Computed values

compound & space group & functional & vibrational entropy at 50 K [J/(mol K)] & vibrational entropy at 100 K [J/(mol K)] & vibrational entropy at 200 K [J/(mol K)] & vibrational entropy at 298 K [J/(mol K)] & vibrational entropy at 600 K [J/(mol K)] & vibrational entropy at 1000 K [J/(mol K)] & measured \\
\hline
Cs2Ag2HfS4 & C222, #21 & r2SCAN+rVV10 & 78.3 & 167.4 & 291.6 & 373.5 & 524.7 & 639.0 & - \\
SrYAuTe3 & P2_1/m, #11 & r2SCAN+rVV10 & 66.6 & 140.4 & 234.0 & 292.2 & 395.4 & 471.6 & - \\
lithium peroxide (Li2O2) & P-62m, #189 & DFT-r2SCAN & 1.2 & 8.0 & 34.0 & 60.0 & 118.4 & 166.8 & Li2O2 (P63/mmc): standard entropy = 56.48 J/(mol K) (298 K) \\
AgCuGa2Se4 & I-4, #82 & DFT-r2SCAN & 48.8 & 122.4 & 233.6 & 308.0 & 443.2 & 544.8 & - \\
SrFeIrO5 & P-1, #2 & r2SCAN+U & 12.8 & 44.0 & 109.6 & 165.6 & 285.6 & 383.2 & - \\
HfFeGe & P-62m, #189 & DFT-r2SCAN & 7.8 & 29.7 & 68.7 & 95.7 & 146.4 & 184.2 & - \\
Zn4MnTe4Se & I-4 & r2SCAN+rVV10 & 65 & 163 & 308 & 401 & 572 & 698 & - \\
MgCoGaO4 & P4122 & r2SCAN+U & 2.1 & 14.0 & 53.2 & 94.5 & 193.9 & 277.9 & - \\
ZnMnGa4S8 & C2 & DFT-r2SCAN & 39 & 123 & 279 & 396 & 626 & 801 & - \\
YSO (Y2SiO5) & P2_1/c, #14 & DFT-r2SCAN & 7.2 & 32.0 & 90.4 & 142.4 & 256.8 & 352.0 & - \\
Sc3Ti5N8 & R-3m, #166 & DFT-r2SCAN & 3 & 32 & 133 & 235 & 470 & 664 & - \\
SrLaAsSe & R3m, #160 & r2SCAN+rVV10 & 19.6 & 61.6 & 121.6 & 159.6 & 228.0 & 278.8 & - \\